Computed values

When 2H-vanadium(IV) sulfide is calculated with PBE+D3(BJ), the conventional cell volume (Z = 2) is 98.90 Å³.

When Ca2Ir2Al3 (C2/m) is calculated with GGA-PBEsol, the conventional cell volume is 272.6 Å³ and the number of formula units Z is 2.

We ran LDA on YZnNS (R-3m) and found that its conventional cell volume (hexagonal axes, 24 atoms) is 394.5 Å³ and its volume per atom is 16.44 Å³.

We ran r²SCAN on Hf2S3 (R-3) and found that its conventional cell volume (hexagonal axes, 30 atoms) is 608.4 Å³ and its volume per atom is 20.28 Å³.

We ran r²SCAN on BAlNP (R3m) and found that its conventional cell volume (hexagonal axes) is 138.1 Å³ and its number of formula units Z is 3.

We ran GGA-PBE on Li2MgIn (Fm-3m) and found that its conventional cell volume (16 atoms) is 302.4 Å³ and its volume per atom is 18.90 Å³.

We ran GGA-PBEsol on Al3PAs2 (P3m1) and found that its conventional cell volume (Z = 1) is 132.4 Å³ and its volume per atom is 22.07 Å³.

We ran GGA-PBEsol on MnFePt3Ni3 (C2/m) and found that its conventional cell volume (16 atoms) is 203.6 Å³ and its volume per atom is 12.72 Å³.

We ran GGA-PBEsol on IrCu3 (Cmmm) and found that its conventional cell volume (Z = 2) is 99.27 Å³.

We ran SevenNet-l3i5 (machine-learned potential) on Sc3SeS2 (Cmcm) and found that its conventional cell volume (24 atoms) is 454.4 Å³ and its volume per atom is 18.94 Å³.

When HfV2WN2 (P4mm) is calculated with PW91, the conventional cell volume is 71.54 Å³ and the number of atoms in the cell is 6.

We ran Stillinger-Weber (force field) on Cd4S2TeSe (I-4) and found that its conventional cell volume (16 atoms) is 442.3 Å³.

When AuSe2 (P63/mmc) is calculated with HSE, the conventional cell volume is 146.8 Å³, the number of atoms in the cell is 6 and the volume per atom is 24.47 Å³.

We ran r2SCAN+rVV10 on Au7Cu (Fm-3m) and found that its conventional cell volume (32 atoms) is 531.8 Å³ and its volume per atom is 16.62 Å³.

We ran GGA-PBEsol on SnSiO4 (C2221) and found that its conventional cell volume is 389.8 Å³, its number of formula units Z is 4 and its volume per atom is 16.24 Å³.

We ran LDA on bismuth tellurium chloride (P63mc) and found that its conventional cell volume is 183.7 Å³ and its number of formula units Z is 2.

When MgRhGa (Pnma) is calculated with r²SCAN, the conventional cell volume (Z = 4) is 193.0 Å³.

When Co8Rh15MoS32 (R-3m) is calculated with r²SCAN, the conventional cell volume (hexagonal axes) is 2858 Å³ and the number of atoms in the cell is 168.

We ran r²SCAN on Zr2PtNi (P21/m) and found that its conventional cell volume (8 atoms) is 143.4 Å³.

When Ga7N2P2As3 (R3m) is calculated with r²SCAN, the conventional cell volume (hexagonal axes) is 785.2 Å³ and the number of atoms in the cell is 42.

We ran rev-vdW-DF2 on Lu2Ge2O5 (P-3m1) and found that its conventional cell volume is 126.6 Å³, its number of atoms in the cell is 9 and its volume per atom is 14.07 Å³.

When NaFeO6Cl (P312) is calculated with MACE-MPA-0+D3(BJ) (machine-learned potential) (remark: doubtful: it relaxed to a cell whose proportions differ from the given one's by over 8%), the conventional cell volume (9 atoms) is 106.2 Å³.

We ran r2SCAN+rVV10 on CsKZrCl6 (P-31c) and found that its conventional cell volume is 639.5 Å³ and its number of formula units Z is 2.

When monoclinic NdO(OH) is calculated with r²SCAN, the conventional cell volume (8 atoms) is 100.8 Å³.

We ran r²SCAN on BaPd3Ga2 (P6/mmm) and found that its conventional cell volume (Z = 1) is 115.3 Å³.

We ran r2SCAN+rVV10 on KGeSiH (P3m1) and found that its conventional cell volume (4 atoms) is 80.80 Å³.

We ran r2SCAN+D4 on 2H-WS2 (P63/mmc) and found that its conventional cell volume (Z = 2) is 109.4 Å³.

When cubic argentous oxide is calculated with GGA-PBEsol, the conventional cell volume (6 atoms) is 104.1 Å³.

When ZrHfN2 (P4/mmm) is calculated with r²SCAN, the conventional cell volume is 47.28 Å³, the number of formula units Z is 1 and the volume per atom is 11.82 Å³.

When SrCdSnO4 (P21/c) is calculated with r²SCAN, the conventional cell volume is 750.4 Å³ and the number of atoms in the cell is 56.

We ran HSE on Mg3Zn3S2TeSe3 (Cm) and found that its conventional cell volume is 588.2 Å³, its number of atoms in the cell is 24 and its volume per atom is 24.51 Å³.

When Ca2CrSbO6 (P21/c) is calculated with GGA-PBEsol, the conventional cell volume is 227.3 Å³ and the number of formula units Z is 2.